Computed values

Mg1 Mo2 O4 (space group Fd-3m, no. 227), T/K = 300 by r2SCAN+U -> median heat-carrier MFP 180 nm, thermal-conductivity-weighted median phonon group velocity 3.1 km/s, κ-weighted median phonon relaxation time 48 ps
Cs2 Gd6 N2 Te7 (space group C2/m, no. 12), T/K = 300 by r2SCAN+rVV10 -> median heat-carrier MFP 15 nm, thermal-conductivity-weighted median phonon group velocity 1.4 km/s, κ-weighted median phonon relaxation time 11 ps